First-principles data

Pd6PtGe4 in P3m1 by DFT-PBEsol -> unit-cell volume 176.4 Å³, number of atoms in the cell 11, volume per atom 16.04 Å³
MgHgSeTe in R3m by SevenNet-0 (machine-learned potential) -> unit-cell volume (hexagonal axes) 772.7 Å³, number of formula units Z 6
ordered SrSe0.75Te0.25 in I4/mmm by PET-OMAD-S (machine-learned potential) -> unit-cell volume 502.0 Å³, number of atoms in the cell 16, volume per atom 31.38 Å³
Sn3GeN2 in P6_3/mmc by DFT-PBEsol -> unit-cell volume 201.2 Å³, number of formula units Z 2